Calculated properties

1. Mo2NaO2Cl6 [#12]: r2SCAN+U+rVV10 principal component of the electric field gradient at the sodium site 0.19 ×10²¹ V/m², EFG asymmetry (Na) 0.12, abs(C_Q) for Na 0.487 MHz, max. NQR freq. (Na) 0.244 MHz, principal component of the electric field gradient at the molybdenum site -17.2 ×10²¹ V/m², EFG asymmetry (Mo) 0.30
2. C4H2O4N2 [#14]: r2SCAN+rVV10 principal component of the electric field gradient at the hydrogen site 2.85 ×10²¹ V/m², EFG asymmetry (H) 0.16, abs(C_Q) for H 0.197 MHz, max. NQR freq. (H) 0.155 MHz, principal component of the electric field gradient at the nitrogen site -5.17 ×10²¹ V/m², EFG asymmetry (N) 0.46
3. Fe-Ni compound FeNi5 [#38]: r2SCAN principal component of the electric field gradient at the iron site -2.36 ×10²¹ V/m², EFG asymmetry (Fe) 0.20
4. Sc-Ni-Ag compound Sc6Ni5Ag [#65]: r2SCAN principal component of the electric field gradient at the silver site 0.96 ×10²¹ V/m², EFG asymmetry (Ag) 0.10